Simulation summary

Calculations on Mo₂RuAl (No. 71) with DFT-r2SCAN yield a unit-cell volume (8 atoms) of 116.2 Å³.
Calculations on Hf₂MnRu (No. 123) with DFT-r2SCAN yield a unit cell volume of 67.52 Å³, a number of formula units Z of 1 and a volume per atom of 16.88 Å³.
Calculations on B20 CoSi (No. 198) with DFT (LDA) yield a cell volume of 82.86 Å³, a number of atoms in the cell of 8 and a volume per atom of 10.36 Å³.
With DFT-PBEsol, we obtain for BaInO₆I (No. 149) a unit cell volume (Z = 1) of 144.4 Å³.
With PET-OMAD-S (machine-learned potential), we obtain for Nb4Au (I4/m) a unit-cell volume of 173.7 Å³ and a number of formula units Z of 2.
With DFT-PBEsol, we obtain for CsCo₂P₂ (No. 139) a volume of the unit cell of 189.3 Å³, a number of atoms in the cell of 10 and a volume per atom of 18.93 Å³.
Calculations on CdAlCl₄ (No. 2) with r²SCAN+rVV10 yield a unit-cell volume (Z = 2) of 320.3 Å³.
Calculations on Sr₃BeN₂O (No. 123) with DFT-PBEsol yield a unit cell volume of 117.5 Å³ and a number of atoms in the cell of 7.
Calculations on Li4Fe4PAs3 (Amm2) with DFT-PBEsol yield a volume of the conventional unit cell (24 atoms) of 331.0 Å³.
With PET-MAD-S 1.6 (machine-learned potential), we obtain for TiMoIr₃Co₃ (No. 115) a cell volume V of 103.5 Å³ and a number of formula units Z of 1.
With DFT-HSE06, we obtain for CsRhS₂ (No. 71) a conventional cell volume (16 atoms) of 476.0 Å³.
Calculations on KTlI₂ (No. 160) with DFT-r2SCAN yield a unit cell volume (hexagonal axes, Z = 3) of 535.9 Å³.
Calculations on AmS₂ (No. 14) with DFT-r2SCAN yield a volume of the conventional unit cell (12 atoms) of 255.6 Å³ and a volume per atom of 21.30 Å³.
Calculations on Mn₃Ni (No. 187) with MEAM (force field) yield a unit cell volume (Z = 1) of 48.40 Å³ and a volume per atom of 12.10 Å³.
With SevenNet-l3i5 (machine-learned potential), we obtain for PbHfO3 (I4/mcm) a unit cell volume (Z = 4) of 283.3 Å³.
With DFT-r2SCAN, we obtain for Na3H2F (P-3m1) a unit cell volume of 78.60 Å³ and a number of formula units Z of 1.